Li8O9Ta2 (P-1), Mg_Li defect, site 2i at 0.29 0.63 0.05 by r2SCAN with HSE06 band edges (remark: further charges may be stable) -> emission width at 300 K (hole capture at charge 0) 0.72 eV
Y2MoCoSi2C (Cm) by r²SCAN -> reflectance (450 nm) 47 %, reflectance (550 nm) 47 %, reflectance (633 nm) 50 %, reflectance (650 nm) 50 %
PdRh2Sc6 (Fmmm) by r²SCAN -> resistivity times mean free path along worst axis 24.7 ×10⁻¹⁶ Ω m², spin polarisation of current -12 %
Ni3Rh3Ta2 (Pmmm) by r²SCAN -> reflectance (450 nm) 60 %, reflectance (550 nm) 63 %, reflectance (633 nm) 60 %, reflectance (650 nm) 60 %
V4ZnAsN2 (P-6m2) by r²SCAN -> states at the Fermi level per eV per atom of its element (V 3d) 0.98, states at the Fermi level per eV per atom of its element (Zn 3d) 0.013, states at the Fermi level per eV per atom of its element (As 4s) 0.024, states at the Fermi level per eV per atom of its element (As 4p) 0.091, states at the Fermi level per eV per atom of its element (N 2p) 0.063
Ru3Sc2Si3Zr (Amm2) by r²SCAN (remark: metallic, and in good metals electrons carry most of the heat) -> electronic thermal conductivity by Wiedemann Franz at 300 K 13 W/(m K), bulk over shear modulus 1.70, longitudinal sound speed 6.87 km/s, transverse sound speed 3.95 km/s, mean sound speed 4.38 km/s, Debye temperature 523 K, minimum lattice thermal conductivity 1.3 W/(m K)
NiTe6O13 (R-3) by r2SCAN+U -> hole mass (in the ab plane) 4.2 m_e, hole mass (along c) 6.4 m_e
Bi2Ca2OSr2 (I4/mmm) by HSE06+SOC -> undoped Seebeck coefficient (a, 600 K) -43 μV/K, undoped Seebeck coefficient (a, 900 K) -31 μV/K, undoped Seebeck coefficient (c, 600 K) -42 μV/K, undoped Seebeck coefficient (c, 900 K) 49 μV/K